Simulation summary

With mBEEF, we obtain for tetragonal Zr₂N (space group I4₁/amd) a cell volume (Z = 4) of 194.7 Å³.